Formula; Symmetry; Theory; Unit-cell volume (8 atoms) [Å³]
Ca4RhCuZn2; P-6m2; r2SCAN+rVV10; 220.7